First-principles data

Task: estimate the r2SCAN+D3(BJ)-ATM result for Lu1 O6 Sc1 Y2 (P6̄m2).
Answer: orientationally averaged effective hole mass (harmonic average) 1.156 m_0

Task: estimate the r2SCAN result for Cu3 Mo1 Ni3 Ta1 (P6̄m2) (m/n superlattice, m = 1, n = 1).
Answer: crystal density 10.80 g/cm3, mean NN distance 2.541 Å, a 5.250 Å, lattice parameter c 4.147 Å, average distance from Mo to its 12 nearest neighbors 2.610 Å and average distance from Ta to its 12 nearest neighbors 2.617 Å

Q: What does PBEsol give for PbSiO4 (I-4)?
A: The formation energy is -1.65 eV atom⁻¹.

Q: What does r2SCAN give for Ba1 Hf2 O7 Zn2 (I4/mmm)?
A: The formation energy is -2.92 eV atom⁻¹.

Task: estimate the r2SCAN+rVV10 with HSE06 band edges result for δ-Ni₂Si (001) on rhombohedral GeTe (112̄0) (remark: this method failed a lab check: a barrier's change between two metals on one substrate).
Answer: n-type barrier height 0.75 eV

Q: What does PET-OMAD-S+D3(BJ) (machine-learned potential) give for t-ZrO₂ (+4.5% shear deformation between [100] and [001])?
A: The average lattice thermal conductivity at 300 K is 6.569 W m⁻¹ K⁻¹, the lattice thermal conductivity perpendicular to the c axis at 300 K is 7.213 W m⁻¹ K⁻¹, the lattice thermal conductivity κL along c at 300 K is 5.282 W m⁻¹ K⁻¹ and the average lattice thermal conductivity of the isotopically pure crystal at 300 K is 6.602 W m⁻¹ K⁻¹.
When unstrained ZrO2 (P42/nmc) is measured, the thermal conductivity is 2.3 W/(m K) (TZP ceramic). When unstrained ZrO2 (tetragonal, P42/nmc) is measured, the thermal conductivity is 2.5 W/(m K) (ceramic, 293 K, Y2O3-stabilised (Y-TZP)).

Q: What does r2SCAN+rVV10 with HSE06 band edges give for cubic TiN (100) on cubic CdSe (100) (remark: this method failed a lab check: a barrier's change between two metals on one substrate)?
A: The n-type barrier height is -0.36 eV and the p-type barrier height is 1.75 eV.

Task: estimate the HSE06 + SOC result for MoTe2 (P-6m2).
Answer: intrinsic Seebeck coefficient at 600 K with DOS scattering 571 μV/K and intrinsic Seebeck coefficient at 900 K with DOS scattering 358 μV/K